HoBi2O4Cl (space group P4/mmm), (102) surface, ending in O over O and Bi by r²SCAN => outer atoms move out from slab middle (O) -0.24 Å
Mn2Te3 (space group P63/mcm) by r²SCAN => unscreened plasma energy of free electrons 2.68 eV, least unscreened plasma energy over polarisations 2.42 eV, lowest plasmon 17.17 eV, plasmonic quality −ε1/ε2 at 633 nm 0.12, sunlight absorbed by an opaque piece 47 %, daylight through a 10 nm film 43 %